Simulation summary

orthorhombic TlI (010) on an orthorhombic BaI₂ (001) substrate | r²SCAN+rVV10 | work of separation per unit area 0.306 J/m2 | shortest film–substrate distance 3.36 Å | interface dipole Δ -0.278 eV